Calculated properties

MACE-MPA-0 (machine-learned potential) run on antiperovskite Co₄N finished: unit cell volume = 50.37 Å³, number of atoms in the cell = 5, volume per atom = 10.07 Å³
r2SCAN+U+rVV10 run on Mn2GeI6 (P-31m) finished: unit cell volume (Z = 1) = 310.8 Å³
DFT-PBEsol run on O5 Ta2 (Cmmm) finished: unit cell volume (14 atoms) = 192.8 Å³
DFT-PBEsol run on Pt2GeSi (Pmn21) finished: unit cell volume = 124.2 Å³, number of formula units Z = 2
DFT-PBE run on Al1 N2 Sc1 (R-3m) finished: unit cell volume (hexagonal axes) = 119.7 Å³, number of atoms in the cell = 12, volume per atom = 9.976 Å³
DFT-PBEsol run on Cd3 Mg2 Se5 (Imm2) finished: unit cell volume = 547.4 Å³, number of formula units Z = 2
DFT-PBEsol run on AgCuAl4 (P4/mmm) finished: unit cell volume = 101.7 Å³, number of atoms in the cell = 6
RPBE run on Lu1 Na1 O2 (I4₁/amd) finished: unit cell volume (16 atoms) = 210.0 Å³
PET-MAD-S 1.6+D3(BJ) (machine-learned potential) run on Al1 In1 Sb2 (P-4m2) finished: unit cell volume = 126.4 Å³, number of atoms in the cell = 4, volume per atom = 31.61 Å³
GFN1-xTB (tight binding) run on fcc Pt finished: unit cell volume (4 atoms) = 69.13 Å³
DFT-PBEsol run on Cd2 Mg1 S3 (Cc) finished: unit cell volume = 575.8 Å³, number of atoms in the cell = 24
r2SCAN+D3(BJ) run on Al4 Ga1 In1 P2 Sb4 (Cm) finished: unit cell volume = 638.8 Å³, number of formula units Z = 2
DFT (r2SCAN) run on Al1 La1 Si1 (I4₁md) finished: unit cell volume (Z = 4) = 275.9 Å³
SCAN run on Na2 O13 Ti6 (C2/m) finished: unit cell volume = 508.2 Å³, number of formula units Z = 2, volume per atom = 12.10 Å³
DFT-PBE run on rock-salt CrN (Fm-3m) (remark: not the ground state) finished: unit cell volume = 71.48 Å³, number of atoms in the cell = 8
SevenNet-l3i5 (machine-learned potential) run on Mn1 Si1 Y1 (P4/nmm) finished: unit cell volume (Z = 2) = 110.4 Å³
MACE-MPA-0 (machine-learned potential) run on Mo1 Si4 V2 W1 (Pmm2) finished: unit cell volume = 110.7 Å³, number of formula units Z = 1
DFT (r2SCAN) run on Er3 Ni1 Si5 (P-62m) finished: unit cell volume (Z = 1) = 155.1 Å³
DFT (r2SCAN) run on Pb3 S2 Se4 Zn3 (P4mm) finished: unit cell volume (12 atoms) = 293.3 Å³
r2SCAN+U+rVV10 run on Cl8 Mn1 Tl5 (Cmmm) finished: unit cell volume (28 atoms) = 973.3 Å³
DFT (r2SCAN) run on Ba1 Li2 S2 (I4/mmm) finished: unit cell volume = 202.8 Å³, number of formula units Z = 2
DFT (r2SCAN) run on beta-Si₃N₄ (P6₃/m) finished: unit cell volume = 145.6 Å³, number of formula units Z = 2
DFT-PBE run on Mn6IrNi (P-6m2) finished: unit cell volume = 90.30 Å³, number of formula units Z = 1
DFT (r2SCAN) run on Hf2PdSb3 (P-4m2) finished: unit cell volume = 132.7 Å³, number of atoms in the cell = 6
SevenNet-l3i5 (machine-learned potential) run on B1 Cr2 (Fddd) finished: unit cell volume (48 atoms) = 452.7 Å³
PBE+D3(BJ) run on S (P3221) finished: unit cell volume (3 atoms) = 71.50 Å³, volume per atom = 23.83 Å³
HSE06+D3 run on Cl1 Nb1 O8 Pb2 Se2 (P2₁) finished: unit cell volume = 451.1 Å³, number of formula units Z = 2, volume per atom = 16.11 Å³
PBE+D3(BJ) run on S1 Se3 Sn2 (P2/m) finished: unit cell volume = 298.5 Å³, number of formula units Z = 2
r2SCAN+rVV10 run on F2 O6 P2 Sn1 (P-3) finished: unit cell volume (Z = 1) = 144.4 Å³
DFT-PBEsol run on Ag1 Pd3 Zn4 (R-3m) finished: unit cell volume (hexagonal axes) = 345.3 Å³, number of atoms in the cell = 24
vdW-DF-cx run on Cu1 Ge1 O2 (P4/nmm) finished: unit cell volume (Z = 2) = 103.3 Å³
DFT (r2SCAN) run on Al2 As1 In2 P3 (Cmm2) finished: unit cell volume = 377.1 Å³, number of formula units Z = 2